Computed values

We ran r2SCAN on the 189Os Mössbauer spectrum of Ba2UOsO8 [P-1] and found that its isomer shift against a source of ¹⁸⁹Ir (Os) is -0.97 mm/s.

We ran r²SCAN+rVV10 on Os-189 Mossbauer data on OsICl6 [C2/m] and found that its isomer shift against a source of ¹⁸⁹Ir (Os) is 0.32 mm/s.

We ran r2SCAN on Os-189 Mossbauer data on perovskite NaOsO3 and found that its isomer shift against a source of ¹⁸⁹Ir (Os) is 0.11 mm/s.

When the 189Os Mössbauer spectrum of SrOs4Sb12 [Im-3] is calculated with r2SCAN, the isomer shift against a source of ¹⁸⁹Ir (Os) is 0.78 mm/s.

When Os-189 Mossbauer data on MnIn2OsO8 [Cmmm] is calculated with r2SCAN, the isomer shift against a source of ¹⁸⁹Ir (Os) is -1.79 mm/s.

When Os-189 Mossbauer data on RbNaOs2O8 [C2/m] is calculated with r2SCAN, the isomer shift against a source of ¹⁸⁹Ir (Os) is -2.56 mm/s.

When the 189Os Mössbauer spectrum of RbCoOs2O8 [C2/m] is calculated with r2SCAN, the isomer shift against a source of ¹⁸⁹Ir (Os) is -1.96 mm/s.

We ran r2SCAN on the 189Os Mössbauer spectrum of Ti5Os2 [R-3m] and found that its isomer shift against a source of ¹⁸⁹Ir (Os) is -1.41 mm/s.

When the 189Os Mössbauer spectrum of PrOs4Sb12 [Im-3] is calculated with r2SCAN, the isomer shift against a source of ¹⁸⁹Ir (Os) is 0.76 mm/s.

When the 189Os Mössbauer spectrum of LaCeOs2P2O2 [P4mm] is calculated with r2SCAN, the isomer shift against a source of ¹⁸⁹Ir (Os) is 0.54 mm/s.

We ran r2SCAN on the 189Os Mössbauer spectrum of NaCa2OsO6 [P21/c] and found that its isomer shift against a source of ¹⁸⁹Ir (Os) is -1.97 mm/s.